First-principles data

According to DFT-r2SCAN, defect pyrochlore CsTaTeO6 (Imma, No. 74) has a magnetic moment per formula unit of 0.00 μB. At the r2SCAN+rVV10 level, AgBi2O2Cl3 (P4/nmm, No. 129) shows a magnetic moment per formula unit of 0.00 μB. At the DFT-PBE level, LuVB4 (Pbam, No. 55) shows a magnetic moment per formula unit of 0.00 μB. At the vdW-DF3-opt2 level, LaThI6 (R3, No. 146) shows a magnetic moment per formula unit of 0.99 μB. At the DFT-PBE level, MnCoNi2 (C2/m, No. 12) (remark: another spin order may be lower) shows a magnetic moment per formula unit of 5.92 μB. At the DFT-r2SCAN level, HfPdAu2 (Pmmn, No. 59) shows a magnetic moment per formula unit of 0.00 μB. At the DFT-r2SCAN level, ZnSc2Ga2O7 (R3m) shows a magnetic moment per formula unit of 0.00 μB. At the DFT-r2SCAN level, K4U3TiN8 (C2) shows a magnetic moment per formula unit of 0.00 μB. At the SCAN level, Ba2CuTeO6 (C2/m, No. 12) (remark: in its own antiferromagnetic order) shows a magnetic moment per formula unit of 0.00 μB. According to HISS, Fe3MnB2 (Fmm2, No. 42) has a magnetic moment per formula unit of 11.91 μB. At the r2SCAN+U level, spinel magnesium manganite (I41/amd, No. 141) shows a magnetic moment per formula unit of 0.00 μB. At the DFT-HSE06 level, Ca2ScIn2GaO8 (C2/m) shows a magnetic moment per formula unit of 0.00 μB. At the DFT-PBE level, NaBO2 (Pa-3) shows a magnetic moment per formula unit of 0.00 μB. At the DFT-r2SCAN level, Sc3CoAg2 (P4/mmm, No. 123) (remark: another spin order may be lower) shows a magnetic moment per formula unit of 0.52 μB. According to DFT-PBEsol, Nb2TiVO8 (Cm, No. 8) (remark: another spin order may be lower) has a magnetic moment per formula unit of 2.14 μB. At the DFT-r2SCAN level, Cr2Ti4O11 (C2/m, No. 12) (remark: another spin order may be lower) shows a magnetic moment per formula unit of 6.00 μB. According to DFT-HSE06, RbTlO (C2/m, No. 12) has a magnetic moment per formula unit of 0.00 μB. At the r2SCAN+rVV10 level, Ba3Se4 (C2/m) shows a magnetic moment per formula unit of 0.00 μB. According to DFT-PBEsol, Mn4GeS8 (F-43m, No. 216) has a magnetic moment per formula unit of 3.95 μB. At the r2SCAN+U+rVV10 level, NiFe2I6Br2 (P-3, No. 147) shows a magnetic moment per formula unit of 8.00 μB. According to r2SCAN+rVV10, C2ON2 (Cmc21, No. 36) has a magnetic moment per formula unit of 0.00 μB. According to r2SCAN+U, SrMgMn(PO4)2 (P-1, No. 2) has a magnetic moment per formula unit of 0.00 μB. At the r2SCAN+U level, Bi2Fe4O9 (Pbam) shows a magnetic moment per formula unit of 0.00 μB. According to r2SCAN+rVV10, GdPt (Pnma, No. 62) has a magnetic moment per formula unit of 7.29 μB.